First-principles data

| compound | space group | method | result |
|---|---|---|---|
| hexagonal strontium iridium germanide (SrIr$_{3}$Ge$_{2}$) | P6/mmm | r2SCAN, harmonic, at constant volume | molar heat capacity at constant volume at 298 K (harmonic, r²SCAN) 142.8 J/(mol K) |
| hexagonal intermetallic LaYPd$_{4}$Al$_{2}$ | P$\bar{6}$m2 | r2SCAN meta-GGA | E_above_hull 7 meV atom⁻¹; E$_{coh}$ per atom 4.88 eV/atom; density of states at the Fermi level 0.46 per eV per atom; γ$_{band}$ 8.72 mJ/(mol K²); density 7.44 g cm⁻³ |